Computed values

RbSrPuBr6 (P-31c); r²SCAN+rVV10; total magnetic moment per atom: 0.56 μB per atom
Ba2OPo (P4/nmm, #129); DFT (PBEsol); formation energy from the elements: -2.16 eV atom⁻¹
PdNiLaCa (Amm2, #38); DFT (r2SCAN); reflectance at 450 nm: 51 %; reflectance at 550 nm: 53 %; reflectance at 633 nm: 51 %; reflectance at 650 nm: 50 %
DyPm2Li3S6 (C2/m, #12); DFT (r2SCAN); electron density-of-states effective mass: 1.2 m0; conduction band effective density of states Nc at 300 K: 3.2e+19 cm^-3; E_CB2 − E_CB1: 0.58 eV; mh: 0.97 m0; mdh*: 2.3 m0; VB effective density of states at 300 K: 9e+19 cm^-3
RbF2 (I4/mmm, #139), +3% uniaxial strain along [100]; DFT (r2SCAN); density of states N(E) averaged over approximately EF ± 0.2 eV: 1.392 states/eV per atom; average vF: 1.217 10⁵ m/s; E(ε) − E(0): 1.292 meV per atom; σ (uniaxial, tension positive): 0.813 GPa
Al4ZnPt3La2 (P-4m2, #115); DFT (r2SCAN); ε2^inter(0.5 eV): 76; ε2^inter(0.75 eV): 41; ε2^inter(1 eV): 26; ε2^inter(1.25 eV): 25; ε2^inter(1.5 eV): 26; ε2^inter(2 eV): 13
P21/m Zn3Mo2O9 (001) covered by P2/c LuTaO4 (010); r²SCAN+rVV10 with HSE06 band edges; barrier height for holes going from LuTaO4 to Zn3Mo2O9: -0.907 eV; barrier height for electrons going from Zn3Mo2O9 to LuTaO4: 0.397 eV
BaTe3 (P-421m), holes; HSE06 with spin–orbit coupling; maximum PF/τ at 300 K: 23 ×10¹⁰ W/(m K² s); maximum PF/τ at 600 K: 41 ×10¹⁰ W/(m K² s); maximum PF/τ at 900 K: 54 ×10¹⁰ W/(m K² s)
C20H44Li2N4 (P-1, #2), H vacancy; hybrid DFT (HSE06); E(0/-1) - E_VBM: 2.64 eV; E_CBM - E(0/-1): 1.70 eV
2H-molybdenum disulfide (P63/mmc, #194), conduction-band electrons; HSE06 with spin–orbit coupling; Seebeck coefficient (1e+18 cm⁻³ doping, 600 K): -717 μV K⁻¹; Seebeck coefficient (1e+19 cm⁻³ doping, 600 K): -519 μV K⁻¹; Seebeck coefficient (1e+20 cm⁻³ doping, 600 K): -322 μV K⁻¹; Seebeck coefficient (1e+21 cm⁻³ doping, 600 K): -139 μV K⁻¹
NaMgTlF4 (I4mm); DFT (r2SCAN); lowest q = 0 optical phonon frequency ν_opt (minus sign if imaginary): 32.71 cm⁻¹; one-third of the trace of the high-frequency dielectric tensor: 2.533; direction-averaged n(0): 1.591; optical birefringence (extraordinary minus ordinary): -0.070
InNi3La2Ge4 (P-4m2, #115); DFT (r2SCAN); ε2^inter(0.5 eV): 46; ε2^inter(0.75 eV): 26; ε2^inter(1 eV): 21; ε2^inter(1.25 eV): 20; ε2^inter(1.5 eV): 18; ε2^inter(2 eV): 17